First-principles data

At the PET-OMat-S (machine-learned potential) level, tetragonal CsO$_{2}$ shows a unit cell volume (Z = 2) of 148.5 Å³. According to r²SCAN, tetragonal Mg$_{3}$NbIr$_{4}$ (P4/mmm) has a unit cell volume of 120.1 Å³, a number of atoms in the cell of 8 and a volume per atom of 15.02 Å³.